DFT results

Compound & Symmetry & Theory & Energy separation ΔE to the next valence band [eV] \\
\hline
Cs2MnGaH6 & P-3m1 & r²SCAN & 0.00 \\
Br$_{6}$Fr$_{2}$RbSc & Fm$\bar{3}$m & r²SCAN+rVV10 & 0.00 \\